Simulation summary

r2SCAN+D3(BJ) predicts that WSTe (Pmma) has a volume of the unit cell of 261.4 Å³ and a number of atoms in the cell of 12.